Simulation summary

1. LaSc4Al5 in P4/mmm: r2SCAN meta-GGA second-order elastic constant C11 85.9 GPa, second-order elastic constant C12 63.9 GPa, second-order elastic constant C13 65.2 GPa, second-order elastic constant C33 99.3 GPa, second-order elastic constant C44 81.3 GPa, second-order elastic constant C66 86.6 GPa